DFT results

Task: estimate the rVV10 result for trigonal F2O6P2Zr (space group P-3m1).
Answer: volume of the conventional unit cell 152.8 Å³ and number of formula units Z 1

Task: estimate the DFT-r2SCAN result for AgTeF6 (space group Fm-3m).
Answer: volume of the conventional unit cell 635.8 Å³, number of atoms in the cell 32 and volume per atom 19.87 Å³

Task: estimate the PET-OMat-S (machine-learned potential) result for Mg2ZnAl (space group P4mm).
Answer: volume of the conventional unit cell 76.22 Å³ and number of formula units Z 1

Q: What does optPBE-vdW give for tetragonal strontium scandium oxide (Sr3Sc2O6) (space group I4/mmm)?
A: The volume of the conventional unit cell is 339.4 Å³ and the number of atoms in the cell is 22.

Q: What does DFT-r2SCAN give for Cd4AlPS4 (space group I-4)?
A: The volume of the conventional unit cell is 486.0 Å³, the number of formula units Z is 2 and the volume per atom is 24.30 Å³.

Q: What does DFT-r2SCAN give for tetragonal gadolinium manganese iridium arsenide (Gd2MnIr4As3) (space group P-4m2)?
A: The volume of the conventional unit cell is 177.3 Å³, the number of atoms in the cell is 10 and the volume per atom is 17.73 Å³.

Q: What does SCAN+rVV10 give for CdHfO3 (space group R-3)?
A: The volume of the conventional unit cell (hexagonal axes, Z = 6) is 387.5 Å³.

Task: estimate the DFT (LDA) result for monoclinic Cd2S3Si2Te3 (space group C2/m).
Answer: volume of the conventional unit cell 454.5 Å³, number of formula units Z 2 and volume per atom 22.72 Å³

Q: What does DFT-PBEsol give for rhombohedral Cu-Mg compound Cu5Mg (space group R32)?
A: The volume of the conventional unit cell (hexagonal axes) is 220.5 Å³ and the number of atoms in the cell is 18.

Q: What does DFT-PBEsol give for monoclinic chromium nickel telluride (Cr5NiTe8) (space group P2/m)?
A: The volume of the conventional unit cell is 308.3 Å³ and the number of atoms in the cell is 14.

Q: What does DFT-r2SCAN give for tetragonal V-Ga-Al compound V2GaAl5 (space group P-4m2)?
A: The volume of the conventional unit cell is 114.9 Å³, the number of atoms in the cell is 8 and the volume per atom is 14.36 Å³.

Task: estimate the DFT-HSE06 result for orthorhombic Hf-Ru compound Hf3Ru (space group Immm).
Answer: volume of the conventional unit cell 157.2 Å³, number of formula units Z 2 and volume per atom 19.65 Å³

Q: What does r²SCAN+SOC give for hexagonal zirconium titanium tin germanide (Zr3Ti3Sn2Ge) (space group P-62m)?
A: The volume of the conventional unit cell (9 atoms) is 179.4 Å³.

Task: estimate the MACE-MPA-0 (machine-learned potential) result for SrCu2B2O6 (space group I4/mcm) (remark: not the ground state).
Answer: volume of the conventional unit cell (44 atoms) 569.9 Å³ and volume per atom 12.95 Å³

Q: What does DFT-r2SCAN give for tetragonal copper tantalum vanadium telluride (Cu6TaVTe8) (space group P-4m2)?
A: The volume of the conventional unit cell (16 atoms) is 418.2 Å³.

Task: estimate the r²SCANh result for orthorhombic sodium copper tantalum sulfide (NaCu2TaS4) (space group Ama2).
Answer: volume of the conventional unit cell 774.7 Å³ and number of formula units Z 4